With r2SCAN, we obtain for Ba2Au4Ga3Sn (space group P-4m2) a unit cell volume (10 atoms) of 236.9 Å³.
Calculations on HAlTeO5 (space group C2/c) with r2SCAN yield a unit cell volume (32 atoms) of 368.3 Å³.
Calculations on CaLa3Pd2Zn4 (space group C2) with PET-OMAD-S (machine-learned potential) yield a unit cell volume (20 atoms) of 438.0 Å³.
Calculations on Cs2MgZnAg2S4 (space group C222) with optB88-vdW yield a unit cell volume of 533.0 Å³ and a number of formula units Z of 2.
Calculations on Hf3WN6 (space group Pcca) with r2SCAN yield a unit cell volume (80 atoms) of 985.6 Å³.
Calculations on TiCoSi (space group P-62m) with r2SCAN yield a unit cell volume (Z = 3) of 115.6 Å³.
Calculations on BaZnSi2O6 (space group Pmmm) with r2SCAN yield a unit cell volume (Z = 1) of 98.00 Å³.
With r2SCAN, we obtain for YNi3 (space group R-3m) a unit cell volume (hexagonal axes) of 508.3 Å³, a number of formula units Z of 9 and a volume per atom of 14.12 Å³.